Calculated properties

[r2SCAN+D3(BJ)] TaBiO5 [P4/n]: min. optical phonon freq. at Γ (imag. as negative) = 32.71 1/cm
[MACE-MPA-0+D3(BJ) (machine-learned potential)] orthorhombic Ti2LaKO6 [Imm2, No. 44]: min. optical phonon freq. at Γ (imag. as negative) = -68.93 1/cm